Sc4Ag3Au2 (P-3m1)
functional: r²SCAN
bare plasma frequency ωpl: 3.00 eV
RMS Fermi velocity: 3.01 ×10⁵ m/s
ρ0 × λ: 18.2 ×10⁻¹⁶ Ω m²
ħω_p,min: 2.94 eV
maximum plasma frequency: 3.03 eV
resistivity × MFP along the best axis: 15.9 ×10⁻¹⁶ Ω m²

La4CoRh (C2/m)
functional: r²SCAN
bare plasma frequency ωpl: 3.32 eV
ρ0 × λ: 17.7 ×10⁻¹⁶ Ω m²
ħω_p,min: 2.80 eV
maximum plasma frequency: 3.64 eV
resistivity × MFP along the best axis: 15.0 ×10⁻¹⁶ Ω m²
product of resistivity and electron mean free path along the least favourable axis: 24.4 ×10⁻¹⁶ Ω m²

Mg14GaSb (P-6m2)
functional: r²SCAN
bare plasma frequency ωpl: 4.52 eV
RMS Fermi velocity: 7.33 ×10⁵ m/s
ρ0 × λ: 18.6 ×10⁻¹⁶ Ω m²
ħω_p,min: 4.34 eV
maximum plasma frequency: 4.86 eV
resistivity × MFP along the best axis: 16.9 ×10⁻¹⁶ Ω m²

BaSrAu (P3m1)
functional: r2SCAN+rVV10
bare plasma frequency ωpl: 3.00 eV
RMS Fermi velocity: 3.76 ×10⁵ m/s
ρ0 × λ: 22.2 ×10⁻¹⁶ Ω m²
ħω_p,min: 2.78 eV
maximum plasma frequency: 3.40 eV
resistivity × MFP along the best axis: 18.1 ×10⁻¹⁶ Ω m²

MnPdSi (Pnma)
functional: r²SCAN
bare plasma frequency ωpl: 3.34 eV
RMS Fermi velocity: 4.42 ×10⁵ m/s
ρ0 × λ: 23.3 ×10⁻¹⁶ Ω m²
ħω_p,min: 3.25 eV
maximum plasma frequency: 3.46 eV
resistivity × MFP along the best axis: 21.5 ×10⁻¹⁶ Ω m²

ScVPd6 (P4/mmm)
functional: r²SCAN
bare plasma frequency ωpl: 3.11 eV
RMS Fermi velocity: 3.31 ×10⁵ m/s
ρ0 × λ: 19.2 ×10⁻¹⁶ Ω m²
ħω_p,min: 2.05 eV
maximum plasma frequency: 3.52 eV
resistivity × MFP along the best axis: 14.9 ×10⁻¹⁶ Ω m²

Au8Zn2Si (Cm)
functional: r²SCAN
bare plasma frequency ωpl: 5.23 eV
RMS Fermi velocity: 9.23 ×10⁵ m/s
ρ0 × λ: 17.2 ×10⁻¹⁶ Ω m²
ħω_p,min: 4.39 eV
maximum plasma frequency: 5.79 eV
resistivity × MFP along the best axis: 14.2 ×10⁻¹⁶ Ω m²

La4MgAg5 (P4/mmm)
functional: r²SCAN
bare plasma frequency ωpl: 4.21 eV
RMS Fermi velocity: 4.53 ×10⁵ m/s
ρ0 × λ: 13.5 ×10⁻¹⁶ Ω m²
ħω_p,min: 3.57 eV
maximum plasma frequency: 4.50 eV
resistivity × MFP along the best axis: 11.8 ×10⁻¹⁶ Ω m²